Computed values

crystal	symmetry	system	theory	remark	result
CaF2-type nickel disilicide	-	(110) biaxial strain, ε_∥ = +2.25%, ε_⊥ = 0	GFN1-xTB (tight binding)	-	min. optical phonon freq. at Γ (imag. as negative) 132.2 cm-1
Li8Nb2O9	P-1	(001) surface	r2SCAN	-	E_surf 0.98 J/m²
In2 S1 Se2	Cc	-	PET-OMat-S (machine-learned potential)	-	min. optical phonon freq. at Γ (imag. as negative) 38.25 cm-1
amorphous Si65Al21B14 oxide	-	-	r2SCAN+rVV10	a learned potential made the glass; the cells have voids	electronic dielectric constant 2.22; static dielectric constant ε_0 4.16
tungstenite (tungsten disulphide)	P63/mmc	(Ta_W + V_S) complex	HSE06	-	net magnetic moment of the defect with charge -1 0 μ_B
C15 Cr5 Sc12	P-62m	-	r2SCAN	-	PDOS(E_F) of scandium 3d orbitals per eV per atom of Sc 0.30; PDOS(E_F) of chromium 3d orbitals per eV per atom of Cr 0.44; PDOS(E_F) of carbon 2p orbitals per eV per atom of C 0.11
monoclinic strontium chromate	-	(001) face, top layer O, then 2 O, from the bulk band edges	HSE06	-	surface ionization energy 8.57 eV
La6 P2 Sb3 Te1	C2/m	-	r2SCAN+rVV10	-	mean atomic volume 32.1 A^3/atom